Q: What does r2SCAN+rVV10 give for orthorhombic CsYbGaTe$_{3}$ (No. 63)?
A: The 5p orbital population per Cs atom (occupied states) is 6.0, the occupied Cs 5p band center relative to the Fermi level is -9.76 eV, the 5d orbital population per Yb atom (occupied states) is 1.7, the 4f orbital population per Yb atom (occupied states) is 13.7, the occupied Yb 4f band center relative to the Fermi level is -0.40 eV and the 4s orbital population per Ga atom (occupied states) is 1.2.

Task: estimate the HSEsol result for tetragonal IrNi$_{2}$InB (No. 123).
Answer: atomic volume 12 Å³/atom